Calculated properties

Q: What does PET-OMat-S (machine-learned potential) give for orthorhombic ordered MnAl1.5Ga1.5 (space group C222, no. 21) ((001) plane strained biaxially by +2.4%, remaining dimensions unchanged)?
A: The elastic strain energy is 12.56 meV/atom and the average in-plane stress (tensile positive) is 5.370 GPa.

Task: estimate the r2SCAN+rVV10 result for O1-NiO2 (space group P-3m1) (+2.25% shear strain between [11-20] and [1-100]).
Answer: elastic strain energy 2.264 meV/atom and shearing stress 3.372 GPa

Task: estimate the r²SCAN result for Ga3AlPAs3 (space group Pmm2) (+1.5% uniaxial strain along [100]).
Answer: elastic strain energy 1.836 meV/atom and axial stress under uniaxial loading (tensile positive) 1.812 GPa

Q: What does PET-MAD-S 1.6 (machine-learned potential) give for monoclinic ordered ZnSn0.75Si0.25P2 (space group C2, no. 5) ((001)-plane biaxial strain: -1.2%)?
A: The elastic strain energy is 2.962 meV/atom and the average in-plane stress (tensile positive) is -1.847 GPa.

Task: estimate the LDA result for rhombohedral CB4Cl6O (space group R3m, no. 160) (strained +3% in shear between [11-20] and [0001]).
Answer: elastic strain energy 0.212 meV/atom and shearing stress 0.117 GPa

Task: estimate the SevenNet-l3i5 (machine-learned potential) result for zinc-blende SiGe (space group F-43m) (+4.5% shear strain between [001] and [110]).
Answer: elastic strain energy 6.261 meV/atom and shearing stress 2.033 GPa

Task: estimate the PBEsol+D3 result for gallium nitride (strained +4.5% in shear between [0001] and [1-100]).
Answer: elastic strain energy 6.535 meV/atom and shearing stress 4.119 GPa

Task: estimate the PET-OMAD-S (machine-learned potential) result for rhombohedral V4TiC5 (space group R-3m, no. 166) ((0001)-plane biaxial strain: -2%).
Answer: elastic strain energy 11.88 meV/atom and average in-plane stress (tensile positive) -10.90 GPa

Task: estimate the PET-OMAD-S (machine-learned potential) result for trigonal Hf6CNO (space group P312, no. 149) (-3% uniaxial deformation along [1-100]).
Answer: elastic strain energy 11.27 meV/atom and axial stress under uniaxial loading (tensile positive) -7.986 GPa

Q: What does SevenNet-l3i5 (machine-learned potential) give for orthorhombic gadolinium scandate (space group Pnma, no. 62) (+3% uniaxial deformation along [100])?
A: The elastic strain energy is 7.419 meV/atom and the axial stress under uniaxial loading (tensile positive) is 6.217 GPa.

Task: estimate the vdW-DF3-opt2 result for h-boron nitride (space group P63/mmc, no. 194) (strained +3% in shear between [1-100] and [0001]).
Answer: elastic strain energy 0.146 meV/atom and shearing stress 0.174 GPa

Q: What does PET-OMAD-S (machine-learned potential) give for Ba2TcSe4 (space group I4/mmm) (+1.2% biaxial strain in the (100) plane)?
A: The elastic strain energy is 2.439 meV/atom and the average in-plane stress (tensile positive) is 1.145 GPa.